Fr2CdTe2 in Ibam; r²SCAN+rVV10; energy above the hull (EAH): 0.0 meV/atom; calculated density: 5.80 g/cc; energy of formation including the spin-orbit interaction: -1.039 eV atom⁻¹
Sn2MgBr6 in C2/m, no. 12; r²SCAN+rVV10; energy above the hull (EAH): 16 meV/atom; cohesive energy per atom: 3.07 eV atom⁻¹; calculated density: 4.65 g/cc; energy of formation including the spin-orbit interaction: -1.100 eV atom⁻¹
Tc2MgSr3O9 in P-3m1, no. 164; r²SCAN; energy above the hull (EAH): 0.0 meV/atom; cohesive energy per atom: 5.57 eV atom⁻¹; calculated density: 5.67 g/cc
SrAg2CuCl6 in P1; r²SCAN+rVV10; energy above the hull (EAH): 77 meV/atom; cohesive energy per atom: 3.34 eV atom⁻¹; calculated density: 3.99 g/cc
Sn3La3Ca2 in P63/mcm, no. 193; r²SCAN; energy above the hull (EAH): 0.0 meV/atom; cohesive energy per atom: 4.06 eV atom⁻¹; calculated density: 5.28 g/cc; energy of formation including the spin-orbit interaction: -0.848 eV atom⁻¹
potassium 5-azidotetrazolate in P21/c, no. 14; r²SCAN; energy above the hull (EAH): 384 meV/atom; cohesive energy per atom: 4.46 eV atom⁻¹; calculated density: 1.87 g/cc
TcFrF8 in P4/nmm, no. 129; r²SCAN; energy above the hull (EAH): 0.0 meV/atom; calculated density: 4.79 g/cc; energy of formation including the spin-orbit interaction: -2.221 eV atom⁻¹
PuCs2I2Br4 in C2/m, no. 12; r²SCAN+U; energy above the hull (EAH): 31 meV/atom; calculated density: 4.72 g/cc
ScCe3Rb4Te8 in R-3m, no. 166; r²SCAN+rVV10; energy above the hull (EAH): 16 meV/atom; cohesive energy per atom: 4.14 eV atom⁻¹; calculated density: 4.96 g/cc; energy of formation including the spin-orbit interaction: -1.593 eV atom⁻¹
sodalite-type Li4Be3As3O12Cl; r²SCAN; energy above the hull (EAH): 0.0 meV/atom; cohesive energy per atom: 4.83 eV atom⁻¹; calculated density: 3.03 g/cc
RbUF5 in P21/c; r²SCAN+U; energy above the hull (EAH): 0.0 meV/atom; calculated density: 6.06 g/cc
InAuRb2Br6 in P1, no. 1; r²SCAN+rVV10; energy above the hull (EAH): 52 meV/atom; cohesive energy per atom: 2.92 eV atom⁻¹; calculated density: 4.85 g/cc; energy of formation including the spin-orbit interaction: -1.209 eV atom⁻¹
KFr4P4 in Cm, no. 8; r²SCAN+rVV10; energy above the hull (EAH): 14 meV/atom; calculated density: 5.31 g/cc; energy of formation including the spin-orbit interaction: -0.491 eV atom⁻¹
FePCl8 in Pbcm; r²SCAN+U+rVV10; energy above the hull (EAH): 0.0 meV/atom; calculated density: 2.22 g/cc
langasite Ba3Co3TeO14P2; r²SCAN+U; energy above the hull (EAH): 1 meV/atom; calculated density: 5.00 g/cc; energy of formation including the spin-orbit interaction: -2.394 eV atom⁻¹
C14H15ClN2OPd in P-1, no. 2; r²SCAN+rVV10; energy above the hull (EAH): 233 meV/atom; cohesive energy per atom: 4.83 eV atom⁻¹; calculated density: 1.78 g/cc
TaAmNaKO5 in P4/nmm, no. 129; r²SCAN; energy above the hull (EAH): 0.0 meV/atom; cohesive energy per atom: 5.78 eV atom⁻¹; calculated density: 7.00 g/cc; energy of formation including the spin-orbit interaction: -2.857 eV atom⁻¹
ordered Mg0.5Cd0.25Zn0.25S in I-42m, no. 121; r²SCAN; energy above the hull (EAH): 22 meV/atom; cohesive energy per atom: 3.49 eV atom⁻¹; calculated density: 3.28 g/cc
TbCsSe4 in P4/nbm, no. 125; r²SCAN+rVV10 (remark: 4f levels left out); energy above the hull (EAH): 0.0 meV/atom; calculated density: 5.76 g/cc
TaCu2LiSe4 in P-42m, no. 111; r²SCAN+rVV10; energy above the hull (EAH): 20 meV/atom; cohesive energy per atom: 4.38 eV atom⁻¹; calculated density: 5.43 g/cc; energy of formation including the spin-orbit interaction: -0.750 eV atom⁻¹
C14H8N2S2 in P21/c, no. 14; r²SCAN+rVV10; energy above the hull (EAH): 213 meV/atom; cohesive energy per atom: 5.42 eV atom⁻¹; calculated density: 1.61 g/cc
GaGeF5 in Immm, no. 71; r²SCAN; energy above the hull (EAH): 119 meV/atom; cohesive energy per atom: 4.06 eV atom⁻¹; calculated density: 3.98 g/cc
Sr2SiS8O28 in P21/c, no. 14; r²SCAN; energy above the hull (EAH): 0.0 meV/atom; cohesive energy per atom: 4.58 eV atom⁻¹; calculated density: 2.71 g/cc
SnMgBr4 in P2/m, no. 10; r²SCAN+rVV10; energy above the hull (EAH): 47 meV/atom; cohesive energy per atom: 3.09 eV atom⁻¹; calculated density: 4.24 g/cc; energy of formation including the spin-orbit interaction: -1.216 eV atom⁻¹
Rb3GePSe7 in P-1, no. 2; r²SCAN+rVV10; energy above the hull (EAH): 0.0 meV/atom; cohesive energy per atom: 3.22 eV atom⁻¹; calculated density: 4.00 g/cc
VTlCs2F6 in R-3m, no. 166; r²SCAN+U; energy above the hull (EAH): 0.0 meV/atom; calculated density: 5.36 g/cc; energy of formation including the spin-orbit interaction: -2.929 eV atom⁻¹; vs observed: VTlCs2F6 (elpasolite, Fm-3m): density = 5.38 g/cm³ (powder)
ordered Rb0.5K0.5Ti2P3O12 in R-3, no. 148; r²SCAN; energy above the hull (EAH): 0.0 meV/atom; cohesive energy per atom: 5.81 eV atom⁻¹; calculated density: 3.14 g/cc
Cs2IrCl2F4 in I4/mmm; r²SCAN+rVV10; energy above the hull (EAH): 5 meV/atom; cohesive energy per atom: 3.87 eV atom⁻¹; calculated density: 5.06 g/cc; energy of formation including the spin-orbit interaction: -2.182 eV atom⁻¹
C12H10CrO3S in P21, no. 4; r²SCAN+rVV10; energy above the hull (EAH): 277 meV/atom; cohesive energy per atom: 5.08 eV atom⁻¹; calculated density: 1.68 g/cc
MnLiAs2O7 in P1, no. 1; r²SCAN+U; energy above the hull (EAH): 14 meV/atom; calculated density: 4.21 g/cc
Na3Ga3GeO8 in R-3m; r²SCAN; energy above the hull (EAH): 10 meV/atom; cohesive energy per atom: 4.57 eV atom⁻¹; calculated density: 4.91 g/cc
ordered Hf0.75Zr0.25O2 in P1, no. 1; r²SCAN; energy above the hull (EAH): 20 meV/atom; cohesive energy per atom: 7.73 eV atom⁻¹; calculated density: 9.33 g/cc; energy of formation including the spin-orbit interaction: -3.763 eV atom⁻¹